Simulation summary

When BaSrSn4 (F-43m) is calculated with r2SCAN, the unit cell volume (24 atoms) is 763.9 Å³ and the volume per atom is 31.83 Å³.
When Ta7Pd6 (No. 166) is calculated with HSE12s, the unit cell volume (hexagonal axes, 39 atoms) is 639.2 Å³.
We ran PBEsol on WMoO6 (No. 85) and found that its unit cell volume is 215.6 Å³ and its number of formula units Z is 2.
When TaNbOs (No. 65) is calculated with r2SCAN, the unit cell volume (12 atoms) is 197.6 Å³.